Computed values

r2SCAN+rVV10 run on ErPSe4 [P-1, triclinic] finished: hole density of states mass = 2.7 m_e, effective density of valence states at 300 K = 1.1e+20 per cm³, distance to the next valence band = 0.07 eV